Simulation summary

Crystal  System  Method  Remark  σ of the vertical level E − E$_V$ over sites, q = 0 → -1 [eV]  σ of the vertical level E − E$_V$ over sites, q = -2 → -1 [eV]
amorphous hafnium-oxygen (33.3 at.% Hf and 66.7 at.% O)  Yb$_{\mathrm{Hf}}$  HSE06 hybrid DFT  this method missed its lab check; a learned potential made the glass  0.13  0.43